DFT results

| formula | space group | functional | bulk modulus B [GPa] |
|---|---|---|---|
| NiRuF6 | R-3 | r²SCAN+U | 41 |
| NaTcO3 | P21/m | DFT (r2SCAN) | 115 |